* Zr2STe3 [P-3m1]: DFT-LDA (remark: doubtful: it includes the strain energy of another functional's geometry) ΔH_f -1.06 eV atom⁻¹
* cesium sodium rhodium chloride (CsNaRhCl₆) [P312]: r²SCAN+rVV10 cesium 5p occupation number per atom 6.0, occupied Cs 5p band center relative to the valence band maximum -6.57 eV, rhodium 4d occupation number per atom 7.3, occupied Rh 4d band center relative to the valence band maximum -2.92 eV, chlorine 3p occupation number per atom 5.4, occupied Cl 3p band center relative to the valence band maximum -1.83 eV
* silver aluminum oxide (AgAlO₂) [P6₃/mmc]: HSE06+BSE binding energy of the first direct exciton 0.324 eV, reflectivity at 589 nm 17.72 %, n(589 nm) 2.454
* ordered Ba₁.₅Sr₀.₅ZnWO₆ [R3m], Ba vacancy, site 3a at 0 0 0.25, in the growth that favours it most: r²SCAN with HSE06 band edges E_form (E_F at midgap) 1.56 eV
* normal spinel Mg₂SnO₄ [Fd-3m], CB electrons: r²SCAN + spin-orbit coupling peak relaxation-time-normalized power factor at 300 K 2.3 ×10¹⁰ W/(m K² s), peak relaxation-time-normalized power factor at 600 K 6.2 ×10¹⁰ W/(m K² s), peak relaxation-time-normalized power factor at 900 K 11 ×10¹⁰ W/(m K² s)
* CsCuMgS2 [Cmme]: HSE06 hybrid DFT net magnetic moment μ 0.00 Bohr magnetons per atom
* CePO4 [P6222]: r²SCAN+U energy above hull (E_hull) 30 meV per atom, ρ_calc 4.08 g/cm³; vs measured: density 4.19 g/cm³ (hexagonal)
* tantalum nickel telluride (TaNiTe₂) [Pmna], neutral Ta self-interstitial, 32-atom cell, from the pure elements: rVV10 formation enthalpy 2.40 eV
* lanthanum manganese iron oxide (La₂MnFeO₆) [C2/m]: r²SCAN+U average Bader charge of La 2.15 e, average Bader charge of Mn 1.80 e, average Bader charge of Fe 1.90 e, average Bader charge of O -1.33 e
* Li₂BeSiO₄ [Pc]: derived from diffusion Monte Carlo on cohesion (with LDA's fixed nodes) and from the RPA on formation and cohesion (on r²SCAN's orbitals) RPA underestimation of the cohesive energy 0.25 eV atom⁻¹
* ordered Cd₀.₈Hg₀.₂S₀.₂Te₀.₈ [R3m]: DFT (PBEsol) lowest zone-center optical phonon frequency (negative if imaginary) 17.95 cm⁻¹
* MgCr2O2(PO4)2 [P1]: r²SCAN+U elastic stiffness C45 22.3 GPa, elastic stiffness C46 13.5 GPa, elastic stiffness C56 14.3 GPa
* Ba₂Sr₇ intermetallic, thin (10-11)-oriented layer, about 10 Å thick ({811} on the underlying cubic axes), with Eu for the outermost Sr: HSE06 hybrid DFT net magnetic moment μ 0.89 Bohr magnetons per atom
* radium iron tantalum oxide (Ra₂FeTaO₆) [Fm-3m], neutral O vacancy, 40-atom cell, from the pure elements: r2SCAN meta-GGA (remark: not the ground state) formation enthalpy 4.25 eV
* Ca2La3Ir2 [C2/m]: r2SCAN meta-GGA optical absorption per unit volume of a small spherical particle in water between 400 and 700 nm 21 μm²/μm³, optical absorption per unit volume of a small spherical particle in water between 700 and 1350 nm 6.0 μm²/μm³
* NaInHfF6 [P312]: PET-OMat-S (machine-learned potential) V/N 19.4 Å3/atom